Within HSE06, O1 S5 Ti4 in C2 is found to have a unit cell volume of 330.7 Å³, a number of atoms in the cell of 20 and a volume per atom of 16.53 Å³.

Mg4 Te5 Zn1 in I-4m2 was studied in SCAN+rVV10, where its unit cell volume equals 644.4 Å³ and its number of atoms in the cell equals 20.

Within PBEsol, Bi3 Cu1 In3 in Fmm2 is found to have a unit cell volume of 712.2 Å³ and a number of formula units Z of 4.

O4 S1 Zn1 in F-43m was studied in WC, where its unit cell volume (24 atoms) equals 482.8 Å³.

Within PBEsol0, isokite (CaMgPO4F) is found to have a unit cell volume of 356.8 Å³ and a number of formula units Z of 4.

Within r2SCAN+rVV10, Ga1 Li1 S8 Se2 Zn8 in P21 is found to have a unit cell volume of 799.6 Å³ and a number of formula units Z of 2.

Li2 O2 Zn1 in P63/mmc was studied in r2SCAN+rVV10, where its unit cell volume (10 atoms) equals 94.60 Å³.

Within HSE12, In1 Ir1 Li2 in F-43m is found to have a unit cell volume of 244.0 Å³ and a number of atoms in the cell of 16.

Nb2 O6 Ti1 in P321 was studied in r2SCAN, where its unit cell volume equals 303.2 Å³ and its number of atoms in the cell equals 27.

Ba1 Ca1 O6 Sr1 W1 in F-43m was studied in HSE06, where its unit cell volume (Z = 4) equals 580.5 Å³ and its volume per atom equals 14.51 Å³.

Ge1 Na8 P4 in Fd-3m was studied in r2SCAN, where its unit cell volume (104 atoms) equals 2393 Å³.

Within SevenNet-l3i5 (machine-learned potential), cubic LaAlO3 in Pm-3m is found to have a unit cell volume (Z = 1) of 55.34 Å³ and a volume per atom of 11.07 Å³.

Within PET-MAD-S 1.6+D3(BJ) (machine-learned potential), Ba1 Ge7 P10 in P1 is found to have a unit cell volume of 389.3 Å³ and a number of formula units Z of 1.

Ba4Sr2Ca3 in C2/m was studied in r2SCAN, where its unit cell volume (18 atoms) equals 999.4 Å³.

Within r2SCAN, Pb1 Si5 Sn2 in Cmm2 is found to have a unit cell volume (16 atoms) of 409.1 Å³.

Within r2SCAN, ThTi6N2 in I4/mmm is found to have a unit cell volume (Z = 2) of 276.5 Å³.